DFT results

Formula  Space group  Functional  Remark  Result
TaRh2Al  P4/mmm  r2SCAN+rVV10  -  unit cell volume 57.16 Å³; number of formula units Z 1
Pt5AlSi  P4/mmm  optB88-vdW  -  unit cell volume 109.1 Å³; number of formula units Z 1
CsZn2AlTe4  Ama2  DFT-PBE  -  volume of the unit cell (Z = 4) 1212 Å³
VFe5Al4  P4/mmm  DFT (LDA)  -  unit-cell volume (Z = 1) 110.8 Å³
Nb3S2  I4/mmm  vdW-DF2  -  cell volume (Z = 2) 196.7 Å³
Sc2TaVO8  I-4  DFT-r2SCAN  -  cell volume V (Z = 2) 256.5 Å³
CrPd12  Im-3  DFT-r2SCAN  not the ground state  volume of the unit cell 397.7 Å³; number of atoms in the cell 26
L12 ZrIr3  Pm-3m  DFT-r2SCAN  -  unit-cell volume 62.08 Å³; number of formula units Z 1
IrAl2  Fm-3m  HSE12s  -  unit-cell volume (Z = 4) 198.5 Å³; volume per atom 16.55 Å³
RbBiO2  C2/c  DFT-PBE  -  unit-cell volume (Z = 4) 366.7 Å³
Nb2CAs MAX phase  P63/mmc  r2SCAN, at 300 K with vibrations  -  conventional cell volume 115.9 Å³; number of formula units Z 2; volume per atom 14.49 Å³
NOFCl2  P21/c  r2SCAN+D3(BJ)  -  volume of the unit cell (Z = 4) 375.8 Å³; volume per atom 18.79 Å³
HgP2  Pna21  DFT-r2SCAN  -  unit cell volume (12 atoms) 276.8 Å³
CeOsGe3  I4mm  DFT-r2SCAN  -  unit cell volume 197.5 Å³; number of formula units Z 2
monoclinic Li2ZrO3  C2/c  DFT-HSE06  -  conventional cell volume 242.4 Å³; number of formula units Z 4; volume per atom 10.10 Å³
Y6Fe3Ni  P-6m2  DFT-r2SCAN  -  unit cell volume 254.9 Å³; number of formula units Z 1; volume per atom 25.49 Å³
CrFe2  P-3m1  DFT-PBEsol  -  unit cell volume 32.56 Å³; number of atoms in the cell 3
LiCu5Mg3Zn4Al4Se16  P1  DFT-r2SCAN  -  conventional cell volume (Z = 1) 741.2 Å³
SiO2  P1  Vashishta (force field)  -  unit cell volume (Z = 4) 202.8 Å³
CdHg2SSe2  Cmc21  DFT-r2SCAN  -  conventional cell volume 674.5 Å³; number of atoms in the cell 24
NaCl-type HgTe  -  DFT-PBEsol  -  volume of the conventional unit cell 217.0 Å³; number of atoms in the cell 8; volume per atom 27.12 Å³
rock-salt NaCl  Fm-3m  SCAN  -  cell volume (Z = 4) 172.2 Å³; volume per atom 21.53 Å³
TaIrSi  F-43m  rSCAN  -  unit cell volume 207.1 Å³; number of atoms in the cell 12; volume per atom 17.26 Å³
TiCo4Ge3  I4/mmm  HSEsol  doubtful  unit cell volume (16 atoms) 189.9 Å³; volume per atom 11.87 Å³